DFT results

EAM (force field) gives Ni3Cu2Al (P-3m1) a conventional cell volume (Z = 2) of 143.3 Å³.

r2SCANh gives Li4Ta7PoO22 (R-3) a conventional cell volume (hexagonal axes, Z = 6) of 2485 Å³.